Calculated properties

According to PET-OMat, Fe7Ir (Im-3m) (temperature: 1600) has a difference between the largest and the smallest expansion along the cell's axes, from 300 K to 1600 K, in dynamics under a universal potential of 0.0 10⁻⁶/K.